Task: estimate the r²SCAN result for ordered BeTe0.5Se0.5 (space group P-4m2) (at T = 600 K).
Answer: phonon frequency at 50% of cumulative κ_lat (grain size 100 nm) 101 cm^-1 and phonon frequency at 90% of cumulative κ_lat (grain size 100 nm) 158 cm^-1